Computed values

Task: estimate the r2SCAN result for CaSi(BO3)2 (R-3).
Answer: stiffness coefficient c11 396 GPa, stiffness coefficient c12 96.1 GPa, stiffness coefficient c13 82.6 GPa, stiffness coefficient c33 177 GPa, stiffness coefficient c44 53.2 GPa and stiffness coefficient c14 17.8 GPa

Q: What does r²SCAN+rVV10 give for Ca4AsNTe (Cmcm)?
A: The stiffness coefficient c11 is 111 GPa, the stiffness coefficient c12 is 25.7 GPa, the stiffness coefficient c13 is 30.5 GPa, the stiffness coefficient c22 is 117 GPa, the stiffness coefficient c23 is 28.0 GPa and the stiffness coefficient c33 is 110 GPa.

Task: estimate the r2SCAN result for IrO2F (Cc).
Answer: stiffness coefficient c44 95.1 GPa, stiffness coefficient c55 134 GPa, stiffness coefficient c66 61.1 GPa, stiffness coefficient c15 83.8 GPa, stiffness coefficient c25 -66.3 GPa and stiffness coefficient c35 28.3 GPa

Task: estimate the r2SCAN result for Sm2Co3Ga9 (Cmcm).
Answer: stiffness coefficient c11 227 GPa, stiffness coefficient c12 92.5 GPa, stiffness coefficient c13 56.1 GPa, stiffness coefficient c22 226 GPa, stiffness coefficient c23 65.6 GPa and stiffness coefficient c33 195 GPa

Task: estimate the r2SCAN result for Sr5Si2P (I4/mcm).
Answer: stiffness coefficient c11 83.5 GPa, stiffness coefficient c12 16.9 GPa, stiffness coefficient c13 21.0 GPa, stiffness coefficient c33 52.8 GPa, stiffness coefficient c44 23.0 GPa and stiffness coefficient c66 31.6 GPa

Q: What does r²SCAN+rVV10 give for K2Te3 (Pnma)?
A: The stiffness coefficient c44 is 9.9 GPa, the stiffness coefficient c55 is 16.0 GPa and the stiffness coefficient c66 is 8.3 GPa.

Task: estimate the r2SCAN result for HfNb3C4 (Cmmm).
Answer: stiffness coefficient c44 185 GPa, stiffness coefficient c55 258 GPa and stiffness coefficient c66 185 GPa

Task: estimate the r2SCAN result for CaAuScSe3 (P21/m).
Answer: stiffness coefficient c11 79.8 GPa, stiffness coefficient c12 32.5 GPa, stiffness coefficient c13 49.1 GPa, stiffness coefficient c22 118 GPa, stiffness coefficient c23 38.6 GPa and stiffness coefficient c33 71.1 GPa